Calculated properties

At the MACE-MPA-0 (machine-learned potential) level, NiCo3Fe3 [Fmm2, no. 42] shows a volume of the conventional unit cell (Z = 4) of 321.5 Å³. According to DFT-PBEsol, Co10CuPd [Cm] has a volume of the conventional unit cell (24 atoms) of 259.6 Å³ and a volume per atom of 10.82 Å³. At the HSE12 level, PdNb3 [Cmmm, no. 65] shows a volume of the conventional unit cell (Z = 2) of 135.1 Å³. According to DFT-r2SCAN, Ti3Zn2O8 [Pc, no. 7] has a volume of the conventional unit cell of 266.8 Å³ and a number of atoms in the cell of 26. According to DFT (LDA), Zn2LiRu [Fm-3m, no. 225] has a volume of the conventional unit cell of 198.4 Å³ and a number of formula units Z of 4. At the MACE-MPA-0 (machine-learned potential) level, seifertite (silicon(IV) oxide) [Pbcn, no. 60] shows a volume of the conventional unit cell of 95.23 Å³ and a number of atoms in the cell of 12. According to vdW-DF-C09, layered lithium cobalt dioxide has a volume of the conventional unit cell (hexagonal axes, Z = 3) of 95.83 Å³. At the DFT-r2SCAN level, Pt8La2As [Amm2, no. 38] shows a volume of the conventional unit cell (Z = 2) of 418.9 Å³ and a volume per atom of 19.04 Å³. At the DFT-r2SCAN level, K4ScPu3O8 [R-3m] shows a volume of the conventional unit cell (hexagonal axes, Z = 3) of 786.2 Å³. At the PBE+U level, PbTiSr2O6 [Fm-3m, no. 225] shows a volume of the conventional unit cell (Z = 4) of 555.2 Å³. At the DFT-PBE level, KCaI3 [Cmcm] shows a volume of the conventional unit cell (20 atoms) of 839.4 Å³ and a volume per atom of 41.97 Å³. At the DFT-r2SCAN level, Hf16Sc7CaN16 [Fmmm, no. 69] shows a volume of the conventional unit cell (Z = 4) of 2272 Å³.